DFT results

r2SCAN+rVV10 gives FrHgAs in P63/mmc a small-sphere absorption in water over the 400–700 nm range of 9.7 μm²/μm³ and a small-sphere absorption in water over the 700–1350 nm range of 3.6 μm²/μm³.
r2SCAN with the coupling to phonons predicts that Ti$_4$Ga$_5$ in I4/mmm has a γ (r2SCAN, with SOC correction if any) of 22.86 mJ/(mol K²).
r2SCAN predicts that Sc$_3$GeS$_2$ in Immm has a dω/dP of the highest-frequency phonon of 6.8 cm-1/GPa, a Grüneisen parameter of the highest-frequency mode of 2.16, a γ$_{min}$ for phonon modes with ω ≥ 50 cm-1 of 0.3 and a K$_0$ of 94 GPa.
r2SCAN gives ZrTiZn$_{17}$ in R3m an average Bader volume per Zr atom of 16.6 Å^3, an average Bader volume per Ti atom of 13.6 Å^3 and an average Bader volume per Zn atom of 14.5 Å^3.
r2SCAN+D3(BJ)-ATM predicts that LiTaSe$_3$ in R3c (remark: doubtful: the cells may differ in a second way, such as a distortion that only some of them made, so their differences needn't come from the stated change) has a theoretical bandgap of 0.89 eV.
BEEF-vdW gives MgCdSe$_2$ in I$\bar{4}$2d an E$_{form}$ of -0.95 eV/atom.
r2SCAN gives Pd$_9$CuGa$_2$ in P4/mmm a mean ε2 over 800–2500 nm (interband only, no Drude term) of 54.
r2SCAN+rVV10 predicts that (NH$_4$)$_2$Nd$_2$(CO$_3$)(C$_2$O$_4$)$_3$·2H$_2$O in P$\bar{1}$ has a stiffness coefficient c$_{24}$ of 6.0 GPa, a stiffness coefficient c$_{25}$ of -9.3 GPa, a stiffness coefficient c$_{26}$ of -3.8 GPa, a stiffness coefficient c$_{34}$ of -8.5 GPa, a stiffness coefficient c$_{35}$ of -0.4 GPa and a stiffness coefficient c$_{36}$ of -0.5 GPa.
r2SCAN+U predicts that Cs$_3$SrMn$_2$F$_9$ in P$\bar{3}$m1 has a zz component of the Sr electric-field-gradient tensor in its principal axis system of -1.37 ×10²¹ V/m², a quadrupole asymmetry parameter for strontium of 0.00, a magnitude of e²qQ/h at the Sr site of 10.1 MHz, a maximum strontium nuclear quadrupole resonance (NQR) frequency of 1.69 MHz, a zz component of the Mn electric-field-gradient tensor in its principal axis system of 0.21 ×10²¹ V/m² and a quadrupole asymmetry parameter for manganese of 0.00.
r2SCAN shifted to the HSE06 gap+SOC predicts that YbSiN$_2$ in P2$_1$/c has a theoretical onset energy in excess of the band gap E$_g$ of 0.07 eV, a direct absorption onset at α = 10 μm⁻¹ of 2.61 eV, an α$_{direct}$ at λ = 589 nm of 0.00 per μm and a theoretical maximum power conversion efficiency of a 0.5 μm thick solar cell from direct absorption of 13.6 %.
PBEsol gives the (0001) surface of Ti10Sn3Sb3 in P-62m a γ$_{surf}$ of 1.48 J/m^2.
r2SCAN predicts that KBe$_2$(BO$_3$)F$_2$ in R32 (at T = 300 K) has a median mean free path Λ of thermal energy carriers of 4.0 nm, a v$_{median}$ of heat-carrying phonons of 3.7 km s⁻¹ and a τ$_{median}$ of heat-conducting phonons of 1.1 ps.
r2SCAN gives HfRh$_3$Zn$_2$ in P$\bar{3}$m1 an energy below which phonons contribute half of the electrical resistivity at 77 K of 15 meV.
r2SCAN gives La$_2$Ni$_4$ZnGe$_3$ in P$\bar{4}$m2 a zz component of the La electric-field-gradient tensor in its principal axis system of -4.23 ×10²¹ V/m², a quadrupole asymmetry parameter for lanthanum of 0.07, a magnitude of e²qQ/h at the La site of 21.1 MHz, a maximum lanthanum nuclear quadrupole resonance (NQR) frequency of 4.51 MHz, a zz component of the Zn electric-field-gradient tensor in its principal axis system of 3.17 ×10²¹ V/m² and a quadrupole asymmetry parameter for zinc of 0.00.
r2SCAN gives MnCo$_3$ in I4/mmm a reflectivity for light of wavelength 450 nm of 53 %, a reflectivity for light of wavelength 550 nm of 58 %, a reflectivity for light of wavelength 633 nm of 60 % and a reflectivity for light of wavelength 650 nm of 60 %.
r2SCAN predicts that Am3NbO6 in P21/c has a zz component of the Nb electric-field-gradient tensor in its principal axis system of -2.62 ×10²¹ V/m², a quadrupole asymmetry parameter for niobium of 0.36, a magnitude of e²qQ/h at the Nb site of 20.3 MHz and a maximum niobium nuclear quadrupole resonance (NQR) frequency of 3.34 MHz.
r2SCAN+rVV10 gives Fe2HfSe4 in P-1 a net magnetization of 0.02 μB per atom.
r2SCAN with HSE06's shift predicts that Si$_{0.16}$Te$_{0.84}$ glass (remark: a learned potential made the glass; this method failed a lab check: Tauc gap, between like materials) has a theoretical Tauc gap energy E$_T$ of 0.663 eV.
r2SCAN+SOC gives V$_3$Cu$_2$ in I4/mmm an atomic volume of 12.5 Å^3/atom.
r2SCAN with HSE06 band edges gives V$_{Zn}$ in CdZnS$_2$ in Pna2$_1$ (at the defect's most favorable μ limit) a formation energy ΔE$_f$ with the Fermi level at the center of the bandgap of 1.81 eV.
r2SCAN predicts that YZrRh2 in P4/mmm has a position of the reflectivity dip of 460 nm and a reflectivity at the dip of 37 %.
r2SCAN with HSE06 band edges predicts that Li$_{Be}$ in LiBeP in P4/nmm (at the defect's most favorable μ limit) has an energy of formation for net charge 0 with the electron chemical potential at the VBM of 0.86 eV and an energy of formation for net charge -1 with the electron chemical potential at the VBM of 0.88 eV.
PBEsol gives Ca2CoO3 in C2/m (remark: not the ground state) a net magnetization of 0.00 μB per atom.
r2SCAN gives CaLaNi$_2$Pt$_6$B$_2$ in Cmmm a zz component of the Ca electric-field-gradient tensor in its principal axis system of 2.56 ×10²¹ V/m², a quadrupole asymmetry parameter for calcium of 0.27, a magnitude of e²qQ/h at the Ca site of 2.53 MHz, a maximum calcium nuclear quadrupole resonance (NQR) frequency of 0.538 MHz, a zz component of the La electric-field-gradient tensor in its principal axis system of 14.1 ×10²¹ V/m² and a quadrupole asymmetry parameter for lanthanum of 0.11.